Formula & Symmetry & Functional & Remark & Result \\
\hline
Pb2SnZnTe4 & Pm & r2SCAN & - & volume of the conventional unit cell 308.8 Å³; number of formula units Z 1 \\
Zn$_{2}$As$_{3}$Br & C2/c & r2SCAN+D3(BJ)-ATM & - & unit cell volume 534.2 Å³; number of atoms in the cell 24 \\
LiYCo12Ni8AlB6 & F-43m & r2SCAN & - & cell volume V (116 atoms) 1163 Å³; volume per atom 10.03 Å³ \\
Mg$_{5}$Pd intermetallic & P$\bar{6}$2m & optB88-vdW & - & volume of the conventional unit cell 117.6 Å³; number of atoms in the cell 6 \\
ZnCAs$_{2}$ & R$\bar{3}$m & PBEsol+D3(BJ) & - & cell volume (hexagonal axes, 12 atoms) 236.3 Å³ \\
β-CsCl & - & PBEsol & - & cell volume V (8 atoms) 327.7 Å³; volume per atom 40.96 Å³ \\
Hf2Se & P63/mmc & r2SCAN & - & cell volume 125.3 Å³; number of atoms in the cell 6 \\
ordered CdGa$_{0.5}$In$_{1.5}$O$_{4}$ & R$\bar{3}$m & MACE-MPA-0 (machine-learned potential) & - & cell volume V (hexagonal axes, 42 atoms) 579.1 Å³; volume per atom 13.79 Å³ \\
TlYSeS & P-6m2 & r2SCAN+rVV10 & - & cell volume 216.6 Å³; number of formula units Z 2 \\
ordered MgSnP$_{1.5}$Sb$_{0.5}$ & C2 & HSE06 & - & cell volume 432.3 Å³; number of atoms in the cell 16 \\
IrPtCuAl intermetallic & F$\bar{4}$3m & r2SCAN & - & unit cell volume 214.4 Å³; number of formula units Z 4 \\
Dy$_{2}$Ga$_{7}$Ge$_{5}$ (dysprosium gallium germanide) & P1 & r2SCAN & - & unit cell volume 313.5 Å³; number of atoms in the cell 14 \\
rock-salt AlN & - & PBEsol & - & volume of the unit cell 66.67 Å³; number of atoms in the cell 8 \\
GaInO$_{3}$ (gallium indium oxide) & R3c & SevenNet-l3i5 (machine-learned potential) & - & cell volume (hexagonal axes, Z = 6) 345.2 Å³ \\
SiC3 & Imm2 & PBEsol & - & unit cell volume 128.8 Å³; number of atoms in the cell 16 \\
CrCl (chromium chloride) & Cmcm & r2SCAN+U & - & unit cell volume (8 atoms) 176.0 Å³; volume per atom 22.00 Å³ \\
Ag3Pd3Sn2 & Pmm2 & r2SCAN & - & volume of the conventional unit cell 137.6 Å³; number of formula units Z 1; volume per atom 17.20 Å³ \\
Mn2AgAl3 & P4/mmm & PBEsol & - & unit cell volume 82.35 Å³; number of atoms in the cell 6; volume per atom 13.73 Å³ \\
IrSi$_{3}$ (iridium silicide) & P6$_{3}$mc & HSE06+D3 & - & unit-cell volume 116.7 Å³; number of atoms in the cell 8; volume per atom 14.59 Å³ \\
Zr6Ni16Ge7 & Fm-3m & PBE & - & cell volume V (Z = 4) 1580 Å³ \\
AgCoO2 & P4/mmm & PBE & not the ground state & cell volume V 46.02 Å³; number of atoms in the cell 4 \\
Ni2VReO6 & R3 & r2SCAN & - & conventional cell volume (hexagonal axes) 302.1 Å³; number of formula units Z 3 \\
Ca$_{2}$PdNiAs$_{4}$ (calcium palladium nickel arsenide) & Pm & r2SCAN & - & conventional cell volume (8 atoms) 158.6 Å³ \\
Bi6AuO12 & R-3 & r2SCAN & - & unit cell volume (hexagonal axes, 57 atoms) 860.1 Å³ \\
Cu$_{3}$B$_{7}$O$_{13}$I boracite & - & r2SCAN+U & - & conventional cell volume 1734 Å³; number of atoms in the cell 192 \\
LiNO3 & R-3c & PBEsol+D3(BJ) & - & cell volume V (hexagonal axes) 276.7 Å³; number of atoms in the cell 30; volume per atom 9.222 Å³ \\
TiO (titanium oxide) & P6$_{3}$/mmc & r2SCAN & - & unit cell volume 38.36 Å³; number of atoms in the cell 4 \\
Rb$_{2}$MnO$_{3}$ (rubidium manganese oxide) & Cmce & PBE+U & - & conventional cell volume 971.5 Å³; number of atoms in the cell 48 \\
TiO$_{2}$-II & Pbcn & HSE06 & - & unit cell volume (12 atoms) 121.3 Å³; volume per atom 10.11 Å³ \\
ordered Hf$_{2.5}$Zr$_{0.5}$Fe$_{2}$ & P4/mmm & r2SCAN & - & cell volume V (10 atoms) 169.3 Å³ \\
WSb$_{2}$O$_{6}$ & P2$_{1}$/c & r2SCAN & - & unit cell volume (Z = 2) 252.7 Å³; volume per atom 14.04 Å³ \\
Ca$_{4}$Ag$_{3}$Bi intermetallic & R$\bar{3}$m & HSE06 & - & unit cell volume (hexagonal axes) 660.3 Å³; number of atoms in the cell 24 \\